DFT results

BiCl6Cs in R-3, no. 148; r²SCAN+rVV10; volume of the unit cell (hexagonal axes, 24 atoms): 712.1 Å³
Ag8Cu8Ge8Hg7MnS32 in I-4, no. 82; r²SCANh; volume of the unit cell: 2723 Å³; number of formula units Z: 2; volume per atom: 21.27 Å³